DFT results

Formula; Symmetry; Theory; Calculated energy gap [eV]
Bi12MnTa3O28; P1, No. 1; DFT-r2SCAN; 0.3